First-principles data

Q: What does PBE give for cubic Ni₃Pt [Fm3̄m]?
A: The volume of the conventional unit cell is 197.2 Å³, the number of atoms in the cell is 16 and the volume per atom is 12.32 Å³.

Q: What does r2SCAN give for rhombohedral Al₃O₃N [R3̄m]?
A: The volume of the conventional unit cell (hexagonal axes) is 380.5 Å³ and the number of formula units Z is 6.

Task: estimate the PBEsol result for CdAg [Pm-3m].
Answer: volume of the conventional unit cell 36.30 Å³ and number of atoms in the cell 2

Task: estimate the r2SCAN result for hexagonal CaNi₂ [P6₃/mmc].
Answer: volume of the conventional unit cell (Z = 4) 181.2 Å³ and volume per atom 15.10 Å³

Q: What does optB86b-vdW give for layered perovskite Sr₂RuO₄?
A: The volume of the conventional unit cell (Z = 2) is 189.8 Å³.

Q: What does r2SCAN+rVV10 give for orthorhombic CaF₂?
A: The volume of the conventional unit cell (Z = 4) is 145.0 Å³.

Task: estimate the PET-MAD-S 1.6 (machine-learned potential) result for tetragonal CoPt₃Al₁₂ [P4/mmm].
Answer: volume of the conventional unit cell 228.0 Å³ and number of atoms in the cell 16

Q: What does r2SCAN+U give for triclinic FeCrO₄(OH) [P1̄]?
A: The volume of the conventional unit cell is 186.4 Å³ and the number of formula units Z is 2.

Task: estimate the PBEsol result for cubic HfRu₂Ge [Fm3̄m].
Answer: volume of the conventional unit cell (16 atoms) 236.2 Å³

Q: What does r2SCAN+rVV10 give for hexagonal Pt₃Cd [P6̄m2]?
A: The volume of the conventional unit cell (Z = 1) is 63.96 Å³.

Q: What does r2SCAN give for tetragonal LuAsO₄ [I4₁/amd]?
A: The volume of the conventional unit cell (Z = 4) is 304.5 Å³.

Q: What does PET-OMAD-S (machine-learned potential) give for TaNiAl2 [I4/mmm] (remark: doubtful: it relaxed to a cell whose proportions differ from the given one's by over 8%)?
A: The volume of the conventional unit cell (Z = 2) is 117.3 Å³.

Task: estimate the PBE+D3(BJ) result for claudetite (As₂O₃).
Answer: volume of the conventional unit cell (20 atoms) 315.1 Å³

Q: What does PBEsol give for TaTi3Mo2Pt2 [I4mm]?
A: The volume of the conventional unit cell (16 atoms) is 248.8 Å³.

Task: estimate the optB88-vdW result for rhombohedral Bi₂SSeTe [R3m].
Answer: volume of the conventional unit cell (hexagonal axes, 15 atoms) 467.2 Å³

Q: What does MACE-MPA-0 (machine-learned potential) give for Co2PdAl3 [P4/mmm]?
A: The volume of the conventional unit cell is 74.91 Å³ and the number of atoms in the cell is 6.